crystal, space group, case, method, remark, calculated band gap [eV]
Co8SiGe, P4/m, -, PBEsol+DMFT, -, 0.0
Ta2Ti4C3, P3m1, -, r2SCAN-L, -, 0.0
Sr2BeO3, Cmce, -, HSE06, -, 5.5
Ba2PI, R3m, -, HSE06, -, 2.1
Tl2Pd3PtSe6, R-3m, -, r2SCAN, -, 0.8
Rb2PdH6, Fm-3m, +0.5% (001) biaxial strain, LDA+SOC, -, 3.2
Ag4CoIr3Te8, R-3m, -, GW (G0W0@HSE06), "doubtful: the step to a band edge, which was taken from another method's bands, may not hold here", 1.1
Li2CdTiO4, I-42m, -, r2SCANh, -, 4.4